At the r2SCAN meta-GGA level, LuTaO₄ (lutetium tantalate) (P2₁/c, No. 14) (remark: elastically unstable) shows a stiffness matrix element C46 of 2.2 GPa.
According to r2SCAN meta-GGA, Np₃ScNa₄S₈ (R3̄m, No. 166) has an electron band mass of 0.53 m_e.
According to r2SCAN meta-GGA, Ru₃NiSb₈ (P2/m, No. 10) has a compression modulus of 114 GPa.
At the GGA-PBEsol level, Zr3MnO (Pm-3m) (-2% uniaxial strain along [110]) shows a min. optical phonon freq. at Γ (imag. as negative) of 126.4 cm⁻¹.
At the r²SCAN+rVV10 level, a Re(0001) coating on Mo₂C(111) (ζ-Fe2N structure) shows an interfacial cleavage energy of 4.17 J m-2, a work of adhesion (capped at twice the metal surface energy) of 4.17 J m-2, a θ_c of 72 ° and an equilibrium interface separation d_eq of 1.64 Å.
According to r2SCAN meta-GGA, ordered Cs₀.₅Li₀.₅F (C2/c, No. 15) has a modulus of rigidity (G) of 11.8 GPa, a Young's modulus E of 31.5 GPa, a Poisson ratio (ν) of 0.34, a mass density of 4.17 g/cm³, a bulk modulus (K) of 31.9 GPa and an elastic anisotropy index Aᵁ of 1.4.
According to r2SCAN meta-GGA, Ta₂Mg₂O₅ (P1̄, No. 2) has a ΔE_f of -2.76 eV/atom.
According to r2SCAN meta-GGA, Pd₄La₂CaGe₃ (P4̄m2, No. 115) has a d_NN(Pd–Ge) of 2.47 Å, a d_NN(Ca–Pd) of 2.76 Å and a d_NN(La–Ge) of 3.29 Å.